Computed values

* SrMg$_{2}$In (space group F-43m, cubic): DFT (r2SCAN) (remark: doubtful) density of states within about 0.2 eV of the Fermi level 0.381 states/eV per atom, mean Fermi velocity 7.667 10⁵ m/s
* AuGaSnSe$_{4}$ (space group I-4, tetragonal): MACE-MPA-0 (machine-learned potential) formation energy -0.36 eV/atom
* ZnGeSe3 (space group P2221): r2SCAN+rVV10 volume 24.8 Å³/atom
* Pb3YTe4 (space group Cmmm): DFT (PBEsol) volume 32.7 Å³/atom
* Sn$_{3}$SbTe$_{2}$ (space group I4mm, tetragonal): r2SCAN+rVV10 interband ε2 (3 eV) 12, interband ε2 (5 eV) 2.4
* TlIn$_{3}$S$_{5}$ (010) (space group C2/m, monoclinic), top layer TlIn$_{3}$S$_{5}$, then TlIn$_{3}$S$_{5}$, from the bulk band edges: hybrid DFT (HSE06) surface electron affinity 4.10 eV
* La2ScPt4Ge3 (space group P-4m2): DFT (r2SCAN) resistivity times mean free path along worst axis 25.8 ×10⁻¹⁶ Ω m²
* C14 Be$_{2}$W: DFT-LDA volume 10.1 Å³/atom
* In2Hf2O7 (space group C2/m): DFT (PBEsol) lowest optical phonon at the zone centre (negative if imaginary) 26.74 cm⁻¹
* Zr$_{4}$GeSn$_{3}$ (space group P-43m, cubic): hybrid DFT (HSE06) formation energy 0.50 eV/atom
* La$_{3}$Th$_{3}$Si$_{4}$ (122) (space group Amm2, orthorhombic): DFT (r2SCAN) surface energy 1.10 J/m2
* MoCo$_{6}$Ga (space group P4/mmm, tetragonal): SevenNet-l3i5 (machine-learned potential) volume 11.5 Å³/atom
* PbBi$_{4}$Te$_{7}$ (space group P-3m1, trigonal), holes: HSE06+SOC Seebeck coefficient at 600 K (doping 1e+19 per cm³) 103 μV/K, Seebeck coefficient at 600 K (doping 1e+20 per cm³) 163 μV/K
* CsCl-type cesium auride (space group Pm-3m, cubic), electron carriers: HSE06+SOC Seebeck coefficient at 900 K (doping 1e+18 per cm³) -571 μV/K, Seebeck coefficient at 900 K (doping 1e+19 per cm³) -375 μV/K, Seebeck coefficient at 900 K (doping 1e+20 per cm³) -189 μV/K, Seebeck coefficient at 900 K (doping 1e+21 per cm³) -67 μV/K
* TiGaSb (space group P4/nmm): DFT (r2SCAN) field gradient Vzz (Ti) 0.44 ×10²¹ V/m², field gradient's asymmetry (Ti) 0.00, quadrupole coupling size (Ti) 2.60 MHz, highest NQR line (Ti) 0.558 MHz, field gradient Vzz (Ga) -1.07 ×10²¹ V/m², field gradient's asymmetry (Ga) 0.00
* Cu$_{5}$GaP (space group P4/mmm, tetragonal): DFT (r2SCAN) states at the Fermi level per eV per atom of its element (Cu 3d) 0.13, states at the Fermi level per eV per atom of its element (Ga 4s) 0.091, states at the Fermi level per eV per atom of its element (Ga 4p) 0.47, states at the Fermi level per eV per atom of its element (P 3p) 0.45